| Formula | Space group | Case | Method | Remark | Result | experimental value |
|---|---|---|---|---|---|---|
| Nb5Cr | Cmmm | - | r2SCAN | - | lowest zone-centre optic mode frequency (negative when imaginary) 124.4 1/cm | - |
| antifluorite Mg2Sn | Fm-3m | - | LDA | - | lowest zone-centre optic mode frequency (negative when imaginary) 197.2 1/cm | - |
| AuInI4 | I-4 | - | MACE-MPA-0 (machine-learned potential) | - | lowest zone-centre optic mode frequency (negative when imaginary) 11.60 1/cm | - |
| MgBe5S2Te4 | P3m1 | - | MACE-MPA-0 (machine-learned potential) | - | lowest zone-centre optic mode frequency (negative when imaginary) 26.23 1/cm | - |
| TaSi2 | Cmcm, orthorhombic | using the ZrSi2 cell parameters | r2SCAN | - | lowest zone-centre optic mode frequency (negative when imaginary) 39.76 1/cm | - |
| TaNbCuAl3 | R3m, rhombohedral | -1% [1-100] uniaxial strain | PBEsol | - | lowest zone-centre optic mode frequency (negative when imaginary) 122.3 1/cm | - |
| BaAl2O4 | P6_322, hexagonal | - | PBEsol | - | lowest zone-centre optic mode frequency (negative when imaginary) 39.70 1/cm; one-third of the trace of the high-frequency dielectric tensor 3.075; long-wavelength refractive index n∞ averaged over polarisation directions 1.754; birefringence Δn (ne − no) 0.013 | BaAl2O4 (P63): refractive index = 1.683 (at 589 nm) |
| V3Mo5 | P4/mmm, tetragonal | under 12 GPa pressure | PBEsol | - | lowest zone-centre optic mode frequency (negative when imaginary) 75.09 1/cm | - |
| HfZrO | P3m1 | - | PBEsol | - | lowest zone-centre optic mode frequency (negative when imaginary) 101.2 1/cm; phonon-limited in-plane resistivity ρab at room temperature 37.35 μΩ cm; phonon-limited electrical resistivity ρc at room temperature 13.91 μΩ cm; dimensionless electron–phonon coupling λel-ph 0.341; electron mean free path λ (300 K) 7.544 nm | - |
| Zr2AuCu | I4/mmm, tetragonal | - | PET-OMat-S (machine-learned potential) | doubtful: it relaxed to a cell whose proportions differ from the given one's by over 8% | lowest zone-centre optic mode frequency (negative when imaginary) 83.95 1/cm | - |
| Nb6IrPd | I4/mmm, tetragonal | - | PET-OMat-S (machine-learned potential) | - | lowest zone-centre optic mode frequency (negative when imaginary) -29.59 1/cm | - |
| TaW4Mo | P-3m1 | - | MACE-MPA-0 (machine-learned potential) | - | lowest zone-centre optic mode frequency (negative when imaginary) 147.0 1/cm | - |